MoOCl₃ (space group P2₁/c, #14)
functional: r2SCAN+U+rVV10
ΔE to next VB (same spin): 0.13 eV

PbLaAgTe3 (space group P21/m)
functional: r2SCAN+rVV10
electric field gradient (EFG) V_zz at silver nuclei: 1.87 ×10²¹ V/m²
Ag quadrupolar asymmetry parameter η_Q: 0.48
electric field gradient (EFG) V_zz at lead nuclei: -11.8 ×10²¹ V/m²
Pb quadrupolar asymmetry parameter η_Q: 0.21
electric field gradient (EFG) V_zz at lanthanum nuclei: -5.56 ×10²¹ V/m²
La quadrupolar asymmetry parameter η_Q: 0.20

Y₆P₃TeS₂ (space group C2/m, #12)
functional: r2SCAN
Drude plasma energy ħΩ_p: 3.98 eV
root-mean-square Fermi velocity: 6.59 ×10⁵ m/s
ρ·λ: 21.6 ×10⁻¹⁶ Ω m²
smallest intraband plasma frequency: 3.32 eV
Drude plasma energy (maximum over directions): 4.43 eV
ρ_0λ along the best axis: 18.6 ×10⁻¹⁶ Ω m²

glassy Si₄₀N₄₀O₂₀, N interstitial, mean over sites
functional: r2SCAN
remark: the same calculation in HSE06 failed its lab check in oxides; a learned potential made the glass
ε(0/+) − E_v: 0.53 eV
ε(−/0) − E_v: 0.82 eV
ε(2−/−) − E_v: 2.48 eV
ε(−/+) − E_v: 0.68 eV

LuCuIn₃ (space group I4mm, #107)
functional: r2SCAN+SOC
cell volume per atom: 22.2 A^3/atom

Na₃TbEr₂S₆ (space group C2/m, #12)
functional: r2SCAN
formation energy: -2.15 eV atom⁻¹

BaMn₂AsP (space group I4mm, #107)
functional: r2SCAN
ΔE to next VB (same spin): 0.05 eV

YSi3 (space group I4/mmm)
functional: r2SCAN
nearest-neighbour Si–Si distance: 2.40 angstrom
nearest-neighbour bond length d(Y–Si): 2.98 angstrom